Calculations on NbV₂Al [No. 123] with DFT (r2SCAN) yield an enthalpy of formation of -0.2 eV atom⁻¹. With DFT (r2SCAN), we obtain for Ti₆Pd₅Pt [No. 65] an enthalpy of formation of -0.6 eV atom⁻¹. With hybrid DFT (HSE06), we obtain for Pt₅Cu [No. 123] an enthalpy of formation of -0.1 eV atom⁻¹. With r2SCAN+U, we obtain for Rb₄CdNp₃O₁₂ [No. 229] an enthalpy of formation of -2.6 eV atom⁻¹.